{"compound": "rubidium manganese plutonium bromide (RbMn2PuBr8)", "space_group": "P-3", "method": "r2SCAN+U", "total spin moment [μB/formula unit]": 15.0}
{"compound": "Ti2Nb2Mo2CoCu", "space_group": "P-4m2", "method": "PBEsol+SOC", "total spin moment [μB/formula unit]": 0.48}